| Crystal | Theory | Remark | Photoemission threshold [eV] |
|---|---|---|---|
| silica/silicon(001) interface, rough model | r²SCAN with dielectric-dependent hybrid r²SCAN band edges | the glass was annealed by switching bonds; doubtful; this method missed its lab check | 4.31 |